Computed values

DFT (r2SCAN) run on BaNi8P4 [I4/m] finished: energy of formation = -0.67 eV per atom
PET-MAD-S 1.6 (machine-learned potential) run on Rb2CaMgSb2 [No. 115] finished: energy of formation = -0.87 eV per atom
DFT (r2SCAN) run on Zr2Al4C5 [No. 166] finished: energy of formation = -0.50 eV per atom
MACE-MPA-0 (machine-learned potential) run on tetragonal sodium thioantimonate finished: energy of formation = -0.78 eV per atom
TM run on CdHgSe2 [P-4m2] finished: energy of formation = -0.32 eV per atom
r2SCAN+rVV10 run on C12H14AgF6N6Sb [C2/c] finished: energy of formation = -0.48 eV per atom
DFT (r2SCAN) run on NaHTe [P21/m] finished: energy of formation = -0.49 eV per atom
LAK run on In5Sb3Te3 [No. 25] (remark: doubtful: it includes the strain energy of another functional's geometry) finished: energy of formation = -0.38 eV per atom
DFT (PBEsol) run on Hf2VSi2 [P4/mbm] finished: energy of formation = -0.78 eV per atom
DFT (r2SCAN) run on Ni5AuAl4 [No. 123] finished: energy of formation = -0.53 eV per atom
r2SCAN+U+rVV10 run on MgV6O5F19 [No. 1] finished: energy of formation = -2.86 eV per atom
DFT (LDA) run on Ag2TiInO4 [No. 12] (remark: not the ground state; doubtful: it includes the strain energy of another functional's geometry) finished: energy of formation = -1.72 eV per atom
r2SCAN+rVV10 run on ordered Mg0.5Cd0.5Se [No. 156] finished: energy of formation = -1.03 eV per atom
vdW-DF3-opt2 run on Sr(OH)2 (strontium hydroxide) [No. 62] finished: energy of formation = -1.96 eV per atom [experiment: formation enthalpy = -959 kJ/mol (298 K)]
DFT (r2SCAN) run on Sc6Cu7Zn16 [No. 225] finished: energy of formation = -0.32 eV per atom
rVV10 run on ordered W0.5Mo0.5Te1.75Se0.25 [No. 6] finished: energy of formation = -0.12 eV per atom
r2SCAN+rVV10 run on Ba3CdGa [No. 63] finished: energy of formation = -0.32 eV per atom
DFT (r2SCAN) run on LaScAg2 [No. 123] finished: energy of formation = -0.25 eV per atom
DFT (PBEsol) run on CoPdSe2 [No. 131] finished: energy of formation = -0.16 eV per atom
MACE-MPA-0 (machine-learned potential) run on NiGe3S2Te2 [No. 166] finished: energy of formation = -0.04 eV per atom
DFT (r2SCAN) run on Sc8Ni2Ir [No. 12] finished: energy of formation = -0.44 eV per atom
DFT (r2SCAN) run on YMo2 [No. 227] finished: energy of formation = 0.16 eV per atom
BEEF-vdW, with its ensemble's spread run on MnSO4 [Cmcm] finished: energy of formation = -1.47 eV per atom [experiment: formation enthalpy = -254.6 kcal/mol (298 K, evaluated from literature data)]
r2SCAN+rVV10 run on Cs3BAs2 [C2/c] finished: energy of formation = -0.56 eV per atom
DFT (PBEsol) run on ordered In0.5Ga2.5N2As [No. 1] finished: energy of formation = -0.22 eV per atom
DFT (r2SCAN) run on BaWS4 [No. 141] finished: energy of formation = -1.28 eV per atom
SevenNet-l3i5 (machine-learned potential) run on NbVCr4 [No. 216], 1/1 superlattice finished: energy of formation = -0.03 eV per atom
DFT (LDA) run on beta-SrCN2 [R-3m] finished: energy of formation = -1.02 eV per atom [experiment: SrCN2 (phase not stated): formation enthalpy = -72.5 kcal/mol (298 K)]
DFT (r2SCAN) run on Zr3AlN [No. 221] finished: energy of formation = -0.96 eV per atom
DFT (r2SCAN) run on MnNbRhSe4 [No. 8] finished: energy of formation = -0.77 eV per atom
DFT (r2SCAN) run on Nb4GeC2Sb [P-6m2] finished: energy of formation = -0.53 eV per atom
r2SCAN+rVV10 run on C8H12ClN3O3S [No. 4] finished: energy of formation = -0.35 eV per atom